Cd2SnSe4 (I-42m) / PET-OMat-S (machine-learned potential) / conventional cell volume (Z = 2): 436.8 Å³
BaIrGe3 (I4mm) / MACE-MPA-0 (machine-learned potential) / volume of the conventional unit cell (Z = 2): 219.7 Å³
Th2SbN2 (I4/mmm) / r2SCAN+rVV10 / cell volume V (10 atoms): 224.7 Å³
BiSb3SeTe5 (P1) / revPBE+D3(BJ) / unit cell volume (10 atoms): 301.1 Å³
KSr3IrO6 (R-3c) / r2SCAN / unit cell volume (hexagonal axes, Z = 6): 980.1 Å³ / volume per atom: 14.85 Å³
tantalum digermanide (TaGe2) (P4/nmm) / HSE06 / volume of the conventional unit cell: 100.9 Å³ / number of formula units Z: 2
molybdenum(IV) telluride (MoTe2) (Pa-3) / PBEsol / conventional cell volume (12 atoms): 293.6 Å³
Mn2ReO6 (P-31m) / r2SCAN / unit cell volume: 89.01 Å³ / number of formula units Z: 1
Na2Li2ZrO4 (C2/m) / MACE-MPA-0 (machine-learned potential) / unit cell volume: 227.2 Å³ / number of formula units Z: 2 / volume per atom: 12.62 Å³
pyrochlore cadmium pyrotantalate / MACE-MPA-0 (machine-learned potential) / cell volume: 1167 Å³ / number of atoms in the cell: 88 / volume per atom: 13.26 Å³
Li2CdSiO4 (C2/m) / PBEsol / volume of the unit cell (16 atoms): 154.6 Å³
NdTmS3 (P2_1/m) / r2SCAN+rVV10 / conventional cell volume: 896.8 Å³ / number of atoms in the cell: 40